First-principles data

Within GFN1-xTB (tight binding), trigonal SnSi₇ (P3m1) is found to have a cell volume V of 184.4 Å³ and a number of formula units Z of 1. orthorhombic Ti₆Cu₄In₅Pb (Amm2) was studied in PET-OMat-S (machine-learned potential), where its unit cell volume equals 570.8 Å³ and its number of atoms in the cell equals 32.